Calculated properties

When Ga$_2$IrZr$_5$ (No. 139) is calculated with MACE-MPA-0 (machine-learned potential), the bulk modulus B$_0$ is 127 GPa. When the Mo–H complex (Mo$_{In}$–H$_{i}$) in bixbyite In$_2$O$_3$ (No. 206) is calculated with PBE0, the association energy ((Mo$_{In}$-H$_{i}$)[+4] from Mo$_{In}$[+3] + H$_{i}$[+1], positive means attraction) is -0.84 eV, the association energy ((Mo$_{In}$-H$_{i}$)[+3] from Mo$_{In}$[+2] + H$_{i}$[+1], positive means attraction) is -0.58 eV and the association energy ((Mo$_{In}$-H$_{i}$)[+2] from Mo$_{In}$[+1] + H$_{i}$[+1], positive means attraction) is -0.26 eV. When Pt$_2$Sn$_3$Y$_3$ (No. 63) is calculated with DFT-r2SCAN, the unscreened Drude ħω_p is 2.70 eV, the smallest eigenvalue of the unscreened plasma frequency tensor is 2.08 eV, the lowest plasmon energy is 13.76 eV, the solar absorptance at zero transmittance is 49 %, the T$_{lum}$ (film thickness 10 nm) is 29 % and the energy width ΔE of the hyperbolic window is 0.00 eV. When Ag$_3$AsS$_4$ (No. 31) is calculated with DFT-r2SCAN, the C$_{11}$ is 62.7 GPa, the C$_{12}$ is 44.6 GPa, the C$_{13}$ is 27.4 GPa, the C$_{22}$ is 75.5 GPa, the C$_{23}$ is 46.5 GPa and the C$_{33}$ is 64.3 GPa. We ran DFT-r2SCAN on S$_5$Sm$_2$Th (No. 62) (absolute temperature 300 K) and found that its κ$_L$ along a is 1.7 W m⁻¹ K⁻¹, its b-direction phonon thermal conductivity k$_{ph}$ is 2.2 W m⁻¹ K⁻¹ and its κ$_{ph}$ ∥ c is 2.0 W m⁻¹ K⁻¹. When Br$_2$F$_{12}$Pb$_7$ (No. 174) is calculated with DFT-r2SCAN, the largest purely electronic Pockels coefficient r$_{el}$ is 0.13 pm/V. When Li2MnNb2O5 (R3m) is calculated with r²SCAN+U, the shear modulus G is 75 GPa and the Young's modulus is 193 GPa. We ran r²SCAN+rVV10 on Tl6ICl5 (C2/m) and found that its ΔE$_{hull}$ is 42 meV per atom, its E$_{coh}$ per atom is 2.94 eV atom⁻¹, its ρ$_{calc}$ is 6.38 g/cm3 and its ΔE$_f$ with SOC is -1.004 eV atom⁻¹. We ran r²SCAN shifted to the HSE06 gap on AcSeF (P63/mmc) and found that its n(0) is 2.24, its ε$_∞$ is 5.02, its index of refraction at 589 nm is 2.33, its double refraction at long wavelengths is 0.069, its Δn at 589 nm is 0.080 and its ν$_d$ is 17. We ran DFT-r2SCAN on MgNiAs (P4/nmm) and found that its bulk modulus B$_0$ is 100 GPa. When Bi3InTe6 (R3m) is calculated with r²SCAN + SOC (remark: The undoped crystal's own electrons and holes change the coefficient by 10 μV/K or more up to 10¹⁹ per cm³ at 300 K, up to 10²⁰ at 600 K and up to 10²⁰ at 900 K, and the second set's often at heavier doping and lower temperature too. Those values, of which some even have their sign reversed, hang on the gap, and on giving electrons and holes the same relaxation time. r2SCAN usually makes a gap too narrow. HSE06 gives these bands a gap of 0.03 eV), the ratio of electrical conductivity to relaxation time at 300 K without doping is 0.73 ×10¹⁸ per Ω m s, the ratio of electrical conductivity to relaxation time at 600 K without doping is 2.0 ×10¹⁸ per Ω m s and the ratio of electrical conductivity to relaxation time at 900 K without doping is 3.7 ×10¹⁸ per Ω m s. We ran DFT-r2SCAN on HfZrCo2Sb2 (Pm) and found that its C$_{11}$ is 262 GPa, its C$_{12}$ is 110 GPa, its C$_{13}$ is 75.6 GPa, its C$_{22}$ is 263 GPa, its C$_{23}$ is 75.7 GPa and its C$_{33}$ is 297 GPa. When Ga$_4$Ru$_5$Sc (No. 123) is calculated with DFT-r2SCAN, the D(E$_F$) is 0.90 per eV per atom. We ran DFT-PBEsol on SrTi2Pt2 (I4/mmm) (on the lattice of SrZr2Pt2) and found that its electronic density of states near the Fermi level (within about 0.2 eV) is 0.762 states/eV per atom, its Drude ħω_p (rms average over x, y and z) is 3.144 eV, its Drude plasma frequency for light polarized in the basal plane is 3.470 eV, its free-carrier plasma energy in the c direction is 2.359 eV, its ρ × λ (directional average) is 18.12 10⁻¹⁶ Ω m² and its resistivity–mean free path product in the basal plane is 15.34 10⁻¹⁶ Ω m². We ran r²SCAN+U on Co$_2$O$_8$Te$_3$ (No. 15) and found that its average Co Bader charge is 1.45 e, its average Te Bader charge is 2.36 e and its average O Bader charge is -1.25 e. When Ga$_3$Ho (No. 194) is calculated with DFT-r2SCAN, the free-carrier plasma frequency is 5.04 eV, the RMS Fermi velocity is 8.39 ×10⁵ m/s, the product of electrical resistivity ρ and carrier mean free path λ is 17.3 ×10⁻¹⁶ Ω m², the lowest Drude plasma frequency is 4.66 eV, the ω$_p$,max is 5.72 eV and the ρ$_{0λ}$ along the best axis is 14.2 ×10⁻¹⁶ Ω m². When GaNbNi$_4$ (No. 12) is calculated with DFT-r2SCAN, the D(E$_F$) is 0.67 per eV per atom. When amorphous Sn61Ga18In12Zn9 oxide is calculated with r²SCAN+rVV10 (remark: a learned potential made the glass), the ion-clamped dielectric constant is 4.26 and the ε$_s$ is 14.9. When RhSiY (No. 14) is calculated with DFT-r2SCAN, the D(E$_F$) is 0.39 per eV per atom. When the (10-11) surface of NiAs-type AlAs (P63/mmc) (ending in half a plane of Al over As) is calculated with DFT-r2SCAN, the work function φ is 5.04 eV. When the Cd–Cd complex (Cd$_{In}$–Cd$_{In}$) in InP is calculated with DFT-HSE06, the spin magnetic moment in the -1 charge state is 1 Bohr magnetons and the spin magnetic moment in the -2 charge state is 0 Bohr magnetons. When B$_6$Co$_{19}$Pr$_5$ (No. 191) is calculated with DFT-r2SCAN (remark: not an altermagnet), the current spin polarization along the optimal direction is 0.00 %, the largest altermagnetic band splitting is 0.00 eV and the mean altermagnetic spin-splitting energy ⟨ΔE⟩ is 0.000 eV. We ran DFT-r2SCAN on MgP$_4$ (No. 14) and found that its computed minimum direct energy gap is 0.91 eV. We ran DFT-r2SCAN on O$_5$OsRb$_3$ (No. 63) and found that its T$_{CW}$ is -13 K.